DFT results

r2SCAN, harmonic run on Mg3TaON3 [R3m, No. 160] finished: ratio of the lowest phonon gap's upper edge to its lower (1 if there is no gap) by r2SCAN = 1.15, zero-point energy by r2SCAN = 74.9 meV per atom, vibrational entropy at 298 K by r2SCAN = 121.6 J/(mol K)
r2SCAN, harmonic run on BiZn8Sc15O32 [R-3m, No. 166] finished: ratio of the lowest phonon gap's upper edge to its lower (1 if there is no gap) by r2SCAN = 1.05, zero-point energy by r2SCAN = 64.3 meV per atom, vibrational entropy at 298 K by r2SCAN = 1030 J/(mol K)
r2SCAN, harmonic run on KAuO [I4/mmm, No. 139] finished: ratio of the lowest phonon gap's upper edge to its lower (1 if there is no gap) by r2SCAN = 1.18, zero-point energy by r2SCAN = 39.8 meV per atom, vibrational entropy at 298 K by r2SCAN = 102.9 J/(mol K)
r2SCAN, harmonic run on wurtzite LiF finished: ratio of the lowest phonon gap's upper edge to its lower (1 if there is no gap) by r2SCAN = 1.16, zero-point energy by r2SCAN = 66.8 meV per atom, vibrational entropy at 298 K by r2SCAN = 35.4 J/(mol K); vs expt.: LiF (Fm-3m): standard entropy = 35.66 J/(mol K) (single crystal, 298.15 K, low-temperature calorimetry)